Simulation summary

Task: estimate the r²SCAN result for tetragonal CdBeGe2N4 in I-4.
Answer: total magnetic moment per formula unit 0.00 μB

Q: What does HSE06 give for Cs2SrMnBr6 in P-3m1 (remark: other calculations of this phase find no net moment)?
A: The total magnetic moment per formula unit is 5.0 μB.

Task: estimate the r²SCAN result for Fe2MnSi in Fm-3m.
Answer: total magnetic moment per formula unit 0.00 μB

Q: What does WC give for Ru3Ga in Fm-3m (remark: another spin order may be lower)?
A: The total magnetic moment per formula unit is 1.34 μB.

Task: estimate the r²SCAN+rVV10 result for CdUBr6 in C2/m.
Answer: total magnetic moment per formula unit 2.0 μB

Task: estimate the PBE result for cubic Rb2CaMgF6 in Fm-3m.
Answer: total magnetic moment per formula unit 0.00 μB

Task: estimate the LAK result for hexagonal MnFeGe (remark: other calculations of this phase find no net moment).
Answer: total magnetic moment per formula unit 6.16 μB

Q: What does r²SCAN+rVV10 give for anti-Ruddlesden-Popper Ca4Sb2O in I4/mmm?
A: The total magnetic moment per formula unit is 0.00 μB.